Simulation summary

According to r2SCAN+rVV10 shifted to the HSE06 gap, IrSe2F (space group R3m) has a RI at 589 nm (polarization ⊥ c) of 3.80 and a c-axis refractive index at 589 nm of 2.73.

According to r2SCAN shifted to the HSE06 gap, Ca2CuZn2As3 (space group P6_3/mmc, #194) has a RI at 589 nm (polarization ⊥ c) of 3.96 and a c-axis refractive index at 589 nm of 3.69.

According to r2SCAN+rVV10 shifted to the HSE06 gap, CsFeScTe3 (space group P2_1/m, #11) has a n(589 nm) at 27° from the a axis of 2.60, a b-axis refractive index at 589 nm of 2.80 and a n (λ = 589 nm, E at 51° to c) of 3.23.

At the r2SCAN shifted to the HSE06 gap level, Hg3AsS4Br (space group P6_3mc, #186) shows a RI at 589 nm (polarization ⊥ c) of 2.91 and a c-axis refractive index at 589 nm of 2.49.

At the r2SCAN+rVV10 shifted to the HSE06 gap level, Rb2CaThS4 (space group P2/m, #10) shows a n (λ = 589 nm, E at 35° to c) of 2.12, a b-axis refractive index at 589 nm of 2.21 and a n(589 nm) at 18° from the a axis of 2.23.

According to r2SCAN+rVV10 shifted to the HSE06 gap, C5H11O6P (space group P-1, #2) has a n(589 nm) at 42° from the a axis of 1.52, a n (λ = 589 nm, E at 23° to c) of 1.53 and an index of refraction at 32° to the b-axis for a wavelength of 589 nm of 1.58.

Measurements on Sb2O5 (C2/c) find a refractive index of 2 (at 589 nm). At the an independent-particle absorption spectrum (r2SCAN, shifted to G0W0's gap) level, Sb2O5 (antimonic oxide) (space group C2/c, #15) (gap: G0W0, wavelength: 589, thickness: 500) shows a refractive index at a wavelength of 589 nm of 2.04 and a birefringence at a wavelength of 589 nm of 0.068.

At the r2SCAN shifted to the HSE06 gap level, CaNH (calcium imide) (space group Pnma, #62) shows a refractive index for 589 nm light polarised parallel to the a-axis of 2.01, a b-axis refractive index at 589 nm of 2.05 and a c-axis refractive index at 589 nm of 2.04.